compound, symmetry, theory, magnetization M [μ_B/atom]
hexagonal InN, -, HSEsol, 0.00
Sb2SiSe5, P-1, r²SCAN+rVV10, 0.00
Cu18Zn2O15, I-4, r²SCAN+rVV10, 0.00
CaCo3O13P3, "P21/m, #11", r²SCANh, 0.00